Simulation summary

According to GGA-PBEsol, Zn2Rh4TiGe [No. 123] has a lowest ω_opt(Γ) (< 0 if imaginary) of 122.7 cm⁻¹.